DFT results

When Ca3YZr2N6 in No. 12 is calculated with LDA (remark: doubtful: it includes the strain energy of another functional's geometry), the energy of formation is -1.98 eV per atom.

When CdSc2SnO6 in No. 146 (-0.5% uniaxial deformation along [0001]) is calculated with r²SCAN, the onset of strong absorption (10 per μm) is 4.493 eV, the reflectance at 589 nm is 12.80 %, the refractive index at 589 nm is 2.114, the extinction coefficient at 589 nm is 0.000, the refractive index at 193 nm is 2.517 and the extinction coefficient at 193 nm is 1.304.

We ran r²SCAN on LaSn2Ge in No. 123 and found that its shear modulus is 31.8 GPa, its Young's modulus is 81.7 GPa, its Poisson ratio is 0.28, its density is 7.24 g/cm³, its hydrostatic bulk modulus is 63.0 GPa and its universal anisotropy index is 0.38.

We ran PET-OMAD-S (machine-learned potential) on MgSc2In3 in No. 10 and found that its volume is 21.6 Å³ per atom.

When La3Ir2Pd2Si4 in No. 71 is calculated with r²SCAN, the elastic constant (C44) is 55.4 GPa, the elastic constant (C55) is 50.2 GPa and the elastic constant (C66) is 73.5 GPa.

When Sc3Sb2 in R-3m is calculated with r²SCAN, the computed band gap is 0.00 eV.

We ran r²SCAN with spin–orbit coupling on CrNi6Rh in No. 187 and found that its spin magnetisation is 1.09 T.

We ran r²SCAN on MgAl2SiN4 in No. 121 and found that its electrons per atom (filled shells, Al 3p) is 0.9, its band centre from the valence band top (filled shells, Al 3p) is -3.05 eV, its electrons per atom (filled shells, Si 3p) is 1.1, its band centre from the valence band top (filled shells, Si 3p) is -3.77 eV, its electrons per atom (filled shells, N 2p) is 4.6 and its band centre from the valence band top (filled shells, N 2p) is -2.28 eV.

We ran OFR2 on HfZnAl in Imma and found that its density is 9.23 g/cm³ and its states at Fermi level is 0.65 per eV per atom.

When Ge3SiO8 in P3221 is calculated with r²SCAN, the lattice thermal conductivity in its best direction at 300 K by the Boltzmann equation in r2SCAN is 8.70 W/(m K).

When Cs2AgCrI6 in No. 225 is calculated with r²SCAN+U+rVV10, the mean Bader basin volume (Cs) is 39.2 Å³, the mean Bader basin volume (Ag) is 19.8 Å³, the mean Bader basin volume (Cr) is 12.1 Å³ and the mean Bader basin volume (I) is 44.9 Å³.

When Ba2AmMoO6 in No. 12 is calculated with r²SCAN+U, the states at the Fermi level is 0.033 per eV per atom.

We ran r²SCAN0 on B1 lithium fluoride and found that its net moment is 0.00 μB per atom.

We ran LDA on PdAl in No. 198 (remark: doubtful: it includes the strain energy of another functional's geometry) and found that its energy of formation is -0.96 eV per atom. Measurements on PdAl (phase not stated) find a formation enthalpy of -185 kJ/mol.

When W6Mo5Cr in No. 2 is calculated with r²SCAN, the states at the Fermi level is 0.49 per eV per atom.

We ran r²SCAN+rVV10 on a-Zn-In-W-O (cation ratio Zn:In:W = 60:24:16) (remark: a learned potential made the glass) and found that its electronic dielectric constant is 4.30 and its static dielectric constant is 17.5.